With r2SCAN, we obtain for Co-Fe-B glass (29 at.% Fe and 20 at.% B, balance Co) (remark: a learned potential made the glass) a mass density (ρ) of 7.96 g/cm³.

With r2SCAN, we obtain for tetragonal LaAg4 [I4/mmm, #139] an imaginary part of the dielectric constant due to interband transitions at 3 eV of 5.1 and an imaginary part of the dielectric constant due to interband transitions at 5 eV of 7.8.

With r2SCAN, we obtain for tetragonal BaAu3Ga4 [P4/mmm, #123] a K_0 of 73 GPa.

With r2SCAN, we obtain for Ba2Sr6RhPd [Fm-3m] (remark: metallic, and in good metals electrons carry most of the heat) a Pugh's ratio B/G of 1.73, a v_l of 3.00 km s⁻¹, a S-wave velocity V_S of 1.72 km s⁻¹, a mean sound velocity v_m of 1.91 km s⁻¹, a Θ_D of 159 K and a lower limit of lattice thermal conductivity of 0.28 W/m·K.